{"formula": "CrNi5Cu2", "sg": "I4/mmm", "xc": "DFT (r2SCAN)", "magnetic moment [μB per formula unit]": 4.31}
{"formula": "tetragonal EuCuTeF", "sg": "P4/nmm", "xc": "DFT-PBEsol", "magnetic moment [μB per formula unit]": 7.0}
{"formula": "orthorhombic YPb", "sg": "Pnma", "xc": "DFT (r2SCAN)", "magnetic moment [μB per formula unit]": 0.00}
{"formula": "tetragonal Cu4Te5O12Cl4", "sg": "P4/n", "xc": "r2SCAN+U", "magnetic moment [μB per formula unit]": 0.00}
{"formula": "tetragonal CrPt2", "sg": "I4/mmm", "xc": "DFT (LDA)", "magnetic moment [μB per formula unit]": 0.00}
{"formula": "trigonal Zr32O9N27", "sg": "P3m1", "xc": "DFT (r2SCAN)", "magnetic moment [μB per formula unit]": 0.00}
{"formula": "CrPb4", "sg": "Im-3m", "xc": "HISS", "remark": "not the ground state", "magnetic moment [μB per formula unit]": 3.68}
{"formula": "orthorhombic LaYIrO5", "sg": "Pmmn", "xc": "DFT (r2SCAN)", "magnetic moment [μB per formula unit]": 0.43}
{"formula": "ZrNCl", "sg": "P3m1", "xc": "r2SCAN+D4", "magnetic moment [μB per formula unit]": 0.00}
{"formula": "Ti2NiB3", "sg": "Pmmm", "xc": "DFT (r2SCAN)", "magnetic moment [μB per formula unit]": 0.00}
{"formula": "monoclinic PbBiMn2AlO8", "sg": "Cm", "xc": "r2SCAN+U+rVV10", "magnetic moment [μB per formula unit]": 0.00}
{"formula": "monoclinic TlAu3Se2", "sg": "P2_1/m", "xc": "r2SCAN+rVV10", "magnetic moment [μB per formula unit]": 0.00}
{"formula": "rhombohedral KFe(CN)3", "sg": "R3m", "xc": "DFT (r2SCAN)", "magnetic moment [μB per formula unit]": 0.00}
{"formula": "tetragonal Sc4MnGa3", "sg": "I4/mcm", "xc": "DFT-PBE", "magnetic moment [μB per formula unit]": 0.00}
{"formula": "tetragonal KCa2N6", "sg": "I4/mmm", "xc": "DFT (r2SCAN)", "magnetic moment [μB per formula unit]": 0.00}
{"formula": "tetragonal CdVO3", "sg": "I4/mcm", "xc": "optPBE-vdW", "remark": "another spin order may be lower", "magnetic moment [μB per formula unit]": 0.97}